Simulation summary

r²SCAN gives a Ti$_2$AlC contact on Ga$_2$AsP(001) an areal energy density of the interface of -0.25 J m-2.

r²SCAN gives Y$_7$Ni$_3$ (P6$_3$mc) a number of 4d electrons per yttrium atom in filled states of 2.1, an occupied Y 4d band center relative to the Fermi level of -1.43 eV, a number of 3d electrons per nickel atom in filled states of 8.9 and an occupied Ni 3d band center relative to the Fermi level of -1.98 eV.

r²SCAN predicts that a-ZrO$_2$ with a crystalline Hf$_3$Ta overlayer (remark: a learned potential made the glass) has a separated-electrode WF of 3.844 eV and a work per unit area to separate the interface without relaxation of 4.753 J m-2.

HSE06 predicts that BaSbAsO$_6$ (P312) has a calculated E$_g$ of 4.95 eV.

r2SCAN+rVV10 shifted to the HSE06 gap gives C16H13Cl2N3S (C2/c) a refractive index at 589 nm in a direction 29° from the a axis of 1.60, a refractive index (589 nm, 31° from c) of 2.11 and a RI at 589 nm (along b) of 2.40.

BEEF-vdW predicts that the point defect Hf$_\text{Ti}$ in Ti$_2$IrRhCo$_2$Al$_2$ (P$\bar{4}$m2) (1 in 8) (remark: doubtful: it includes the strain energy of another functional's geometry) has a substitution energy of 0.13 eV.

r2SCAN+rVV10 predicts that MoPd6Zn (P4/mmm) has a V/N of 14.5 A^3/atom.

SevenNet-0 (machine-learned potential) gives Ba$_2$Pd$_4$Zn$_3$Ga (P$\bar{4}$m2) an enthalpy of formation of -0.59 eV per atom.

r2SCAN+rVV10 predicts that Ge$_3$MoSe$_6$ (P$\bar{1}$) has a magnetic moment per atom of 0.00 μB/atom.

r²SCAN gives Hf$_2$Ni$_3$As$_3$ (Pnma) an enthalpy of formation of -0.76 eV per atom.

HSE06 predicts that Li$_3$Mn$_2$Cl$_7$ (Cmc2$_1$) has a calculated E$_g$ of 5.50 eV.

r²SCAN predicts that a (101) slab of TbRh2Si2 (terbium rhodium silicide) (I4/mmm) (terminated by Rh over Si) has a workfunction of 4.80 eV.